DFT results

Calculations on the (100) surface of MnSn2 (space group I4/mcm) (ending in Sn over Mn) with r2SCAN meta-GGA yield an outer atoms move out from slab middle (Sn) of -0.08 Å.

With r²SCAN+rVV10 with HSE06 band edges, we obtain for F on S's site in PdGeSeS2 (space group C2/m) (site 4i at 0.13 0 0.96) an emission width at 300 K (hole capture at charge 0) of 0.42 eV.

With r2SCAN meta-GGA, we obtain for the Sc-Mg-In-Sn compound ScMgInSn (space group Pmmm) an elastic constant (C44) of 37.3 GPa, an elastic constant (C55) of 23.3 GPa and an elastic constant (C66) of 27.1 GPa.

Calculations on K3Ce3NpS8 (space group R-3m) with r²SCAN+rVV10 yield a formation energy of -2.07 eV/atom.

Calculations on In7NAs6 (space group R3m) (+1.6% biaxial strain in the (0001) plane) with r2SCAN meta-GGA yield a strain normal to the (0001) plane of -0.966 %.

Calculations on the (111) surface plane of Au-Ga compound AuGa2 (space group Fm-3m) (outermost layer Ga, subsurface Au) with r2SCAN meta-GGA yield a work function of 4.37 eV.

Calculations on radium strontium palladium oxide (RaSrPd2O6) (space group P3m1) with r2SCAN meta-GGA (remark: without LO-TO splitting) yield a highest zone-center phonon of 617 cm-1.

With r²SCAN+D3(BJ)-ATM, we obtain for titanium tin oxide (TiSnO4) (space group I-4m2) a volume of 12.6 Å³/atom.

Calculations on europium ruthenium boride (EuRuB4) (space group Pbam) with r2SCAN meta-GGA yield a magnetic moment of 1.04 μB/atom.

Calculations on Nb4S6TeSe (space group Pm) with rev-vdW-DF2 yield a formation energy of -1.07 eV/atom.

Calculations on the Y-Mn-Al compound YMn2Al5 (space group I4/mmm) with r²SCAN+rVV10 yield a density of states within about 0.4 eV of the Fermi level of 0.406 states/eV per atom, a spin polarisation near the Fermi level of -27.60 % and a largest spin moment on one atom of 3.363 μB.

With r²SCAN+U, we obtain for FrCrC2O6 (space group R-3) a Curie temperature of 14 K, a mean field temperature of 30 K, a Curie Weiss temperature of 30 K and a magnon bandwidth of 7.7 meV.